| formula | symmetry | method | result |
|---|---|---|---|
| CuRhF5 | C2/c | r2SCAN+U+rVV10 | average net Bader charge per Cu atom 1.42 e; average net Bader charge per Rh atom 1.67 e; average net Bader charge per F atom -0.62 e |
| Ba8Pt3Au2 | C2/m | r²SCAN | average net Bader charge per Ba atom 1.05 e; average net Bader charge per Pt atom -1.75 e; average net Bader charge per Au atom -1.59 e |
| Nb2V4Au3C3 | C2/c | r²SCAN | average net Bader charge per Nb atom 1.56 e; average net Bader charge per V atom 1.34 e; average net Bader charge per Au atom -0.95 e; average net Bader charge per C atom -1.87 e |
| CaSc5Zn6 | Immm | r²SCAN | average net Bader charge per Ca atom 1.27 e; average net Bader charge per Sc atom 1.44 e; average net Bader charge per Zn atom -1.41 e |
| Ag6ZnAl5 | C2/m | r²SCAN | average net Bader charge per Ag atom -0.61 e; average net Bader charge per Zn atom -0.02 e; average net Bader charge per Al atom 0.74 e |
| BaPtGe2 | Cmcm | r²SCAN | average net Bader charge per Ba atom 1.25 e; average net Bader charge per Pt atom -1.17 e; average net Bader charge per Ge atom -0.04 e |
| La5PdSe8 | I-4 | r2SCAN+rVV10 | average net Bader charge per La atom 1.81 e; average net Bader charge per Pd atom 0.25 e; average net Bader charge per Se atom -1.16 e |
| Rb2SrThS4 | P2/m | r2SCAN+rVV10 | average net Bader charge per Rb atom 0.80 e; average net Bader charge per Sr atom 1.52 e; average net Bader charge per Th atom 2.37 e; average net Bader charge per S atom -1.37 e |
| La3Mg3PtAu2 | P-62m | r²SCAN | average net Bader charge per La atom 1.38 e; average net Bader charge per Mg atom 1.31 e; average net Bader charge per Pt atom -3.47 e; average net Bader charge per Au atom -2.30 e |
| Zr3Ti4As4 | Immm | r²SCAN | average net Bader charge per Zr atom 1.24 e; average net Bader charge per Ti atom 0.97 e; average net Bader charge per As atom -1.90 e |
| Zr2Ru5B4 | Pbam | r²SCAN | average net Bader charge per Zr atom 1.66 e; average net Bader charge per Ru atom -0.37 e; average net Bader charge per B atom -0.36 e |
| Rb2CuMnCl5 | Cmc2_1 | r2SCAN+U+rVV10 | average net Bader charge per Rb atom 0.86 e; average net Bader charge per Cu atom 0.62 e; average net Bader charge per Mn atom 1.45 e; average net Bader charge per Cl atom -0.76 e |